Simulation summary

Q: What does r²SCAN+rVV10 give for K3PbNp3S8 (R-3m)?
A: The Np 5f electron count per atom (filled states) is 4.0, the mean energy of the filled neptunium 5f states measured from the Fermi level is -1.22 eV, the S 3p electron count per atom (filled states) is 4.7 and the mean energy of the filled sulfur 3p states measured from the Fermi level is -2.85 eV.

Q: What does DFT (r2SCAN) give for the Y-Au-Ga compound Y2AuGa (P4/mmm)?
A: The Y 4d electron count per atom (filled states) is 2.1, the mean energy of the filled yttrium 4d states measured from the Fermi level is -2.44 eV, the Au 5d electron count per atom (filled states) is 9.6, the mean energy of the filled gold 5d states measured from the Fermi level is -5.06 eV, the Ga 4s electron count per atom (filled states) is 1.2 and the mean energy of the filled gallium 4s states measured from the Fermi level is -6.29 eV.

Task: estimate the DFT (r2SCAN) result for the Sc-Pt-Al compound Sc6PtAl3 (P21/m).
Answer: Sc 3d electron count per atom (filled states) 1.9, mean energy of the filled scandium 3d states measured from the Fermi level -1.66 eV, Pt 5d electron count per atom (filled states) 8.9, mean energy of the filled platinum 5d states measured from the Fermi level -3.92 eV, Al 3p electron count per atom (filled states) 2.6 and mean energy of the filled aluminum 3p states measured from the Fermi level -2.32 eV

Q: What does DFT (r2SCAN) give for the iron rhodium arsenide FeRhAs (P21/m)?
A: The As 4p electron count per atom (filled states) is 3.6 and the mean energy of the filled arsenic 4p states measured from the Fermi level is -5.34 eV.

Q: What does r²SCAN+rVV10 give for the rubidium manganese sulfide Rb6MnS4 (P63mc)?
A: The Rb 4p electron count per atom (filled states) is 6.0, the occupied Rb 4p band center relative to the valence band maximum is -11.24 eV, the Mn 3d electron count per atom (filled states) is 5.4, the occupied Mn 3d band center relative to the valence band maximum is -2.07 eV, the S 3p electron count per atom (filled states) is 5.4 and the occupied S 3p band center relative to the valence band maximum is -1.41 eV.

Q: What does DFT (r2SCAN) give for the ruthenium zinc antimonide Ru2ZnSb (Fm-3m)?
A: The Sb 5p electron count per atom (filled states) is 3.2 and the mean energy of the filled antimony 5p states measured from the Fermi level is -5.00 eV.

Task: estimate the DFT (r2SCAN) result for Pd3Ga2 (R-3m).
Answer: Pd 4d electron count per atom (filled states) 9.3, mean energy of the filled palladium 4d states measured from the Fermi level -3.31 eV, Ga 4s electron count per atom (filled states) 1.1, mean energy of the filled gallium 4s states measured from the Fermi level -7.13 eV, Ga 4p electron count per atom (filled states) 2.1 and mean energy of the filled gallium 4p states measured from the Fermi level -4.11 eV

Q: What does DFT (r2SCAN) give for the Cr-Co-Rh-Ga compound CrCoRh4Ga2 (P4/mmm)?
A: The Cr 3d electron count per atom (filled states) is 4.8, the mean energy of the filled chromium 3d states measured from the Fermi level is -2.27 eV, the Co 3d electron count per atom (filled states) is 7.6, the mean energy of the filled cobalt 3d states measured from the Fermi level is -2.13 eV, the Rh 4d electron count per atom (filled states) is 8.4 and the mean energy of the filled rhodium 4d states measured from the Fermi level is -2.92 eV.

Task: estimate the DFT (r2SCAN) result for Y4AlSiO8N (P21/c).
Answer: Y 4d electron count per atom (filled states) 1.2, occupied Y 4d band center relative to the valence band maximum -2.91 eV, Al 3p electron count per atom (filled states) 0.7, occupied Al 3p band center relative to the valence band maximum -3.32 eV, Si 3p electron count per atom (filled states) 0.9 and occupied Si 3p band center relative to the valence band maximum -4.28 eV

Task: estimate the DFT (r2SCAN) result for Tl2GeTe3O12 (R-3m).
Answer: Ge 4p electron count per atom (filled states) 1.0, occupied Ge 4p band center relative to the valence band maximum -5.05 eV, Te 5s electron count per atom (filled states) 0.7, occupied Te 5s band center relative to the valence band maximum -10.05 eV, Te 5p electron count per atom (filled states) 1.3 and occupied Te 5p band center relative to the valence band maximum -5.91 eV

Task: estimate the r²SCAN+rVV10 result for the lanthanum iridium palladium telluride La8Ir3PdTe4 (R-3m).
Answer: Pd 4d electron count per atom (filled states) 9.3, mean energy of the filled palladium 4d states measured from the Fermi level -3.51 eV, Te 5s electron count per atom (filled states) 1.6, mean energy of the filled tellurium 5s states measured from the Fermi level -11.37 eV, Te 5p electron count per atom (filled states) 4.4 and mean energy of the filled tellurium 5p states measured from the Fermi level -3.04 eV

Q: What does DFT (r2SCAN) give for the titanium tantalum antimonide Ti3Ta3Sb2 (R32)?
A: The Sb 5p electron count per atom (filled states) is 3.6 and the mean energy of the filled antimony 5p states measured from the Fermi level is -4.35 eV.

Task: estimate the DFT (r2SCAN) result for CoAsTe (Pmn21).
Answer: Co 3d electron count per atom (filled states) 7.9, mean energy of the filled cobalt 3d states measured from the Fermi level -2.20 eV, As 4s electron count per atom (filled states) 1.8, mean energy of the filled arsenic 4s states measured from the Fermi level -11.29 eV, As 4p electron count per atom (filled states) 3.5 and mean energy of the filled arsenic 4p states measured from the Fermi level -3.73 eV

Q: What does r²SCAN+U give for the rubidium copper zinc fluoride Rb4CuZn3F12 (I4/mmm)?
A: The Rb 4p electron count per atom (filled states) is 6.0, the occupied Rb 4p band center relative to the valence band maximum is -8.08 eV, the Cu 3d electron count per atom (filled states) is 9.1, the occupied Cu 3d band center relative to the valence band maximum is -3.42 eV, the Zn 3d electron count per atom (filled states) is 10 and the occupied Zn 3d band center relative to the valence band maximum is -3.87 eV.

Task: estimate the r²SCAN+rVV10 result for the lithium gold titanium telluride LiAu3TiTe4 (P-43m).
Answer: Au 5d electron count per atom (filled states) 9.7, occupied Au 5d band center relative to the valence band maximum -4.34 eV, Ti 3d electron count per atom (filled states) 2.9, occupied Ti 3d band center relative to the valence band maximum -2.05 eV, Te 5s electron count per atom (filled states) 1.8 and occupied Te 5s band center relative to the valence band maximum -11.86 eV

Q: What does DFT (r2SCAN) give for the Sc-Pd-Cu compound ScPdCu (I4mm)?
A: The Sc 3d electron count per atom (filled states) is 1.8, the mean energy of the filled scandium 3d states measured from the Fermi level is -2.14 eV, the Pd 4d electron count per atom (filled states) is 9.4, the mean energy of the filled palladium 4d states measured from the Fermi level is -3.21 eV, the Cu 3d electron count per atom (filled states) is 9.7 and the mean energy of the filled copper 3d states measured from the Fermi level is -2.81 eV.